In2Ru (I4/mcm), using the RuSn2 cell parameters by DFT-PBEsol => bulk elastic modulus 56 GPa